Calculated properties

formula & symmetry & case & method & remark & result \\
\hline
K2PdO3 & P6_3/mcm & - & r²SCAN shifted to the HSE06 gap & - & direct absorption edge (α = 1 μm⁻¹) 3.73 eV; computed onset energy in excess of the band gap Eg 0.38 eV; direct absorption edge (α = 10 μm⁻¹) 4.20 eV; direct-transition absorption coefficient α(589 nm) 0.00 per μm; η_max of an ideal 0.5 μm thick solar cell (direct transitions only) 0.6 % \\
Fr2TlAlH6 & Fm-3m & - & r²SCAN & - & electron band mass 0.54 m₀ \\
Ca2AuBi & P4/mmm & - & r²SCAN+rVV10 & - & zz component of the Ca electric-field-gradient tensor in its principal axis system -0.54 ×10²¹ V/m²; quadrupole asymmetry parameter for calcium 0.71; magnitude of CQ(Ca) 0.532 MHz; highest Ca NQR frequency 0.108 MHz; zz component of the Bi electric-field-gradient tensor in its principal axis system 17.3 ×10²¹ V/m²; quadrupole asymmetry parameter for bismuth 0.00 \\
Cu2MnI4 & P-42m & - & r²SCAN+U+rVV10 & - & effective hole mass parallel to the ab plane 1.3 m₀; mh* (∥ c) 2.2 m₀ \\
K6InO4 & P6_3mc & - & r²SCAN & - & zz component of the In electric-field-gradient tensor in its principal axis system -0.56 ×10²¹ V/m²; quadrupole asymmetry parameter for indium 0.00; magnitude of CQ(In) 10.5 MHz; highest In NQR frequency 1.75 MHz \\
full-Heusler Fe2TiSi & - & - & PBEsol & - & mass density 7.00 g/cm3; energy above the lowest-energy combination of other phases -108 meV per atom \\
W2Ru3Ga & P4/mmm & - & r²SCAN & - & DOS(EF) (with SOC) 0.76 per eV per atom \\
ZrRu3B & Pm-3m & - & r²SCAN+rVV10 & - & electronic density of states near the Fermi level (within about 0.2 eV) 0.439 states/eV per atom \\
Zr4In3 & P6/mmm & - & r²SCAN & - & mean net atomic charge of Zr from Bader analysis 0.68 e; mean net atomic charge of In from Bader analysis -0.91 e \\
YSb3Te6 & R3m & - & r²SCAN & - & computed lowest direct bandgap 0.70 eV; computed SOC-corrected band gap 0.29 eV \\
Mg2InVN4 & Pmn2_1 & hole-type charge carriers & r²SCAN with spin–orbit coupling & - & thermopower S with 1e+18 carriers/cm³ at 900 K 803 uV/K; thermopower S with 1e+19 carriers/cm³ at 900 K 605 uV/K; thermopower S with 1e+20 carriers/cm³ at 900 K 407 uV/K; thermopower S with 1e+21 carriers/cm³ at 900 K 215 uV/K \\
Ta6NbW & Cmmm & - & r²SCAN & - & mean net atomic charge of Ta from Bader analysis 0.12 e; mean net atomic charge of Nb from Bader analysis 0.24 e; mean net atomic charge of W from Bader analysis -0.97 e \\
Ni2O3 & Ia-3 & - & r²SCAN+U & - & 3d orbital population per Ni atom (occupied states) 8.0; mean energy of the filled nickel 3d states measured from the Fermi level -3.74 eV; 2p orbital population per O atom (occupied states) 5.0; mean energy of the filled oxygen 2p states measured from the Fermi level -3.97 eV \\
Sr2PtSbO6 & C2/m & - & r²SCAN & - & absolute value of the spin moment μS at the Pt site (SOC included) 0.34 Bohr magnetons \\
AgCd2AlO4 & I-42m & vacancy on the O sublattice, in equilibrium with the phases into which the crystal would decompose & r²SCAN with HSE06 band edges & further charges may be stable & defect formation energy of the 0 charge state for EF at the valence band edge 2.35 eV \\
AlVO4 & P-1 & - & r²SCAN & - & 24 component of the elastic stiffness tensor in Voigt notation -5.5 GPa; 25 component of the elastic stiffness tensor in Voigt notation 2.9 GPa; 26 component of the elastic stiffness tensor in Voigt notation 5.2 GPa; 34 component of the elastic stiffness tensor in Voigt notation 6.7 GPa; 35 component of the elastic stiffness tensor in Voigt notation 5.3 GPa; 36 component of the elastic stiffness tensor in Voigt notation 5.6 GPa \\